CrB-type NiB by PET-OMat (a learned potential that was trained on PBE), at its own relaxed structure and not DFT's → volume of the conventional unit cell 64.16 Å³, number of formula units Z 4
ordered Zn0.5Hg0.5Te (space group P-4m2) by DFT-PBEsol → unit cell volume (4 atoms) 124.7 Å³
RbNaTe (space group P4/nmm) by HSE06+D3 → unit cell volume 205.9 Å³, number of atoms in the cell 6
ordered Mg0.5Zn0.5O (space group P-4m2) by optB88-vdW → cell volume 49.00 Å³, number of atoms in the cell 4
Ba4B2O6BrCl (space group P3m1) by HISS+SOC → unit cell volume (14 atoms) 284.2 Å³
Sb2S3 (space group Pnma) by DFT (LDA) → cell volume V 459.9 Å³, number of atoms in the cell 20
Y4Lu4C3N (space group C2/m) by DFT-HSE06 → cell volume V 512.5 Å³, number of formula units Z 2
TaIr (space group Pm-3m) by DFT-r2SCAN → conventional cell volume 32.66 Å³, number of formula units Z 1
BiAl2O5 (space group P21) by r2SCAN+rVV10 → unit-cell volume 353.9 Å³, number of formula units Z 4, volume per atom 11.06 Å³
Nb5C2N3 (space group P-6m2) by optB86b-vdW → volume of the conventional unit cell 112.5 Å³, number of formula units Z 1, volume per atom 11.25 Å³
Au5InF8 (space group I-4m2) by SevenNet-0 (machine-learned potential) → cell volume V (28 atoms) 425.9 Å³
MnPd4Pt (space group C2/m) by CHGNet 0.3.0 (machine-learned potential) → conventional cell volume (Z = 2) 183.1 Å³
InSb-I by revPBE+D3(BJ) → unit-cell volume 279.8 Å³, number of atoms in the cell 8
ordered Mg0.5Zn0.5Te (space group P-4m2) by PET-MAD-S 1.6 (machine-learned potential) → conventional cell volume (4 atoms) 124.0 Å³, volume per atom 31.00 Å³
KLi2LaSb2 (space group P-3m1) by r2SCAN+rVV10 → conventional cell volume 172.3 Å³, number of atoms in the cell 6
Dy2Ti2O5S2 (space group I4/mmm) by r2SCAN+rVV10 → conventional cell volume (Z = 2) 322.7 Å³
HgGeSbBi (space group R3m) by PET-OMAD-S (machine-learned potential) → unit-cell volume (hexagonal axes, 12 atoms) 398.0 Å³, volume per atom 33.17 Å³
ilmenite-type ZnSnO3 (space group R-3) by r2SCAN+rVV10 → unit cell volume (hexagonal axes, Z = 6) 339.6 Å³
tetradymite-type Sb2SeTe2 (space group R-3m) by MACE-MPA-0+D3(BJ) (machine-learned potential) → unit cell volume (hexagonal axes, 15 atoms) 447.3 Å³, volume per atom 29.82 Å³
Zr2InC MAX phase by DFT (LDA) → volume of the unit cell (8 atoms) 140.6 Å³
ordered Si0.5Ge0.5C (space group P-4m2) by SCAN+rVV10 → conventional cell volume 44.17 Å³, number of atoms in the cell 4
S (space group P3_221) by PBE+D3(BJ) → conventional cell volume 70.23 Å³, number of atoms in the cell 3
Ti3V3MoFe (space group R-3) by MACE-MPA-0 (machine-learned potential) (remark: doubtful: it relaxed to a cell whose proportions differ from the given one's by over 8%) → conventional cell volume (hexagonal axes) 685.9 Å³, number of atoms in the cell 48
Ca2Rh3Sb (space group R-3m) by PET-OMAD-S (machine-learned potential) → unit cell volume (hexagonal axes, Z = 3) 334.7 Å³